- LaBiO2Se [P21/m], at 300 K: r²SCAN median phonon MFP for thermal transport 18 nm, median group velocity of heat-carrying phonons 2.1 km/s, τ_median of heat-conducting phonons 8.5 ps
- Mg2Zr3Ag2 [Cmmm, No. 65]: r²SCAN Zr 4d projected DOS at the Fermi level (states/eV per Zr atom) 0.86, Ag 4d projected DOS at the Fermi level (states/eV per Ag atom) 0.033
- Zr4NiZn [I422, No. 97]: r²SCAN ε2^inter(3 eV) 14, ε2^inter(5 eV) 7.4
- Ni2GaGe [P2_1, No. 4]: r²SCAN Ni 3d projected DOS at the Fermi level (states/eV per Ni atom) 0.47, Ga 4s projected DOS at the Fermi level (states/eV per Ga atom) 0.064, Ga 4p projected DOS at the Fermi level (states/eV per Ga atom) 0.23, Ge 4s projected DOS at the Fermi level (states/eV per Ge atom) 0.084, Ge 4p projected DOS at the Fermi level (states/eV per Ge atom) 0.28
- MgRuPdIn [F-43m], -1.6% biaxial strain in the (111) plane: HSE volume 15.5 Å³ per atom
- TiNb2Al9 [Fmmm, No. 69]: HSE minimum optical phonon frequency ω_min at the Γ point (imaginary modes negative) 133.0 cm^-1
- lithium tantalate [P-1, No. 2]: r²SCAN vib. free energy (50 K) 71 meV per atom, vib. free energy (100 K) 70 meV per atom, vib. free energy (200 K) 61 meV per atom, vib. free energy (298 K) 46 meV per atom, vib. free energy (600 K) -36 meV per atom, vib. free energy (1000 K) -199 meV per atom
- Hf2MoAl [Fm-3m, No. 225]: r²SCAN average Bader charge of Hf 1.09 e, average Bader charge of Mo -1.52 e, average Bader charge of Al -0.65 e
- In2ZrF6 [P-3m1]: r²SCAN electron effective mass in the ab plane 0.54 m_0, electron effective mass along c 1.6 m_0
- NaPmBr4 [P2/m, No. 10]: r²SCAN+rVV10 hole effective mass at 4° from the normal to the bc plane 0.72 m_0, hole effective mass along [010] 2.6 m_0, mh* (4° from c) 3.4 m_0
- BiGeTe3 [P-31m]: r²SCAN+D4 magnetic moment per atom 0.00 Bohr magnetons per atom
- amorphous Sn29In28Ga26Si17 oxide: r²SCAN+rVV10 (remark: a learned potential made the glass; this method failed its lab check; its conductivities tend to be low) κAF(300 K) 0.676 W m⁻¹ K⁻¹, Dth at 300 K 0.290 mm²/s
- RaCaCrF7 [P21/c]: r²SCAN+U (remark: the magnetic order is undecided) maximum local magnetic moment 2.39 μB, volume magnetization μ0M 0.24 T, min(E_non-FM) − EFM 0.0 meV per magnetic atom
- Li4CaAs2 [R-3m, No. 166]: r²SCAN G-modulus 36.8 GPa, Young's modulus 85.5 GPa, transverse contraction ratio 0.16, volumetric mass density 2.88 g/cm3, bulk modulus of elasticity 41.8 GPa, universal elastic anisotropy (AU) 0.19
- monoclinic indium monoselenide, at a temperature of 300 K: r²SCAN+rVV10 phonon frequency below which 50% of the heat is carried 38 cm^-1, phonon frequency below which 90% of the heat is carried 83 cm^-1
- Y4Al4O11 [P1, No. 1]: the Bethe-Salpeter equation (on r²SCAN's bands) Bethe-Salpeter binding energy Eb of the first singlet exciton 0.430 eV, exciton singlet–triplet splitting 696.9 meV, lowest bright exciton oscillator strength for optimally polarised light 2.5 per nm³, first bright exciton's total oscillator strength 0.84 per nm³, energy difference ΔE between the first non-dark singlet state and the lowest singlet state 0.000 meV, E(first bright exciton) − E(S1) 0.000 meV
- Zr3Cu4Si6 [I4/mmm, No. 139]: r²SCAN density of states at the Fermi energy 0.21 per eV per atom
- ordered In0.2Al0.8Sb [Imm2, No. 44]: GGA-PBEsol volume 30.2 Å³ per atom
- Hf2Co3Ga [P6_3/mmc, No. 194]: r²SCAN Co quadrupolar coupling constant CQ (absolute value) 31.9 MHz, highest Co NQR frequency 6.35 MHz, Vzz(Ga) -0.88 ×10²¹ V/m², gallium electric field gradient (EFG) asymmetry parameter 0.00, Ga quadrupolar coupling constant CQ (absolute value) 3.63 MHz, highest Ga NQR frequency 1.81 MHz
- Ti3Ru4Ta [Pmmm, No. 47]: r²SCAN DOS within ~0.2 eV of EF 0.368 states/eV per atom
- Zr2VMo2 [R-3m, No. 166], keeping the Ti2VMo2 lattice: GGA-PBEsol DOS within ~0.2 eV of EF 1.005 states/eV per atom
- PaCuPO [P4/nmm, No. 129]: r²SCAN per-atom electron population of the occupied P(3p) states 3.8, centroid of the occupied P 3p PDOS (EF = 0) -4.23 eV, per-atom electron population of the occupied O(2p) states 4.6, centroid of the occupied O 2p PDOS (EF = 0) -6.38 eV
- YPt2B [P6_222, No. 180]: r²SCAN temperature derivative of thermal pressure in the a direction at 300 K 4.1 MPa/K, thermal pressure coefficient along the b axis at 300 K 4.1 MPa/K, c-axis thermal pressure coefficient at 300 K 3.3 MPa/K
- LaMgCu2Si2 [P-3m1, No. 164]: r²SCAN CIELAB lightness L* 73, CIELAB a* (+ red, − green) 1, CIE b* -2, chroma (C*ab) 2